First-principles data

MAX-phase GaTi2N by r2SCAN, quasi-harmonic to first order, at constant pressure, with the electrons' part, if any -> C_p(300 K) from r2SCAN 83.2 J/(mol K)
Ba2CaTeO6 (Fm-3m) by DFT (r2SCAN) -> C_V,m at 50 K 49 J/(mol K), C_V,m at 100 K 103 J/(mol K), C_V,m at 200 K 167 J/(mol K), C_V,m at 298 K 200 J/(mol K), C_V,m at 600 K 234 J/(mol K), C_V,m at 1000 K 244 J/(mol K)